First-principles data

With DFT-PBEsol, we obtain for a (001) slab of AuNiSn3 (space group P2_1/c, monoclinic) (8.4-Å-thick slab) a WF of 4.33 eV.